DFT-PBE run on GaCoU [P-62m] finished: unit cell volume (Z = 3) = 149.2 Å³